Calculated properties

| crystal | symmetry | theory | energy of formation [eV per atom] |
|---|---|---|---|
| Mg5Cd2Fe2S10 | P-3m1 | r2SCAN+rVV10 | -1.15 |
| NbO2Br | Pnma | r2SCAN+rVV10 | -2.37 |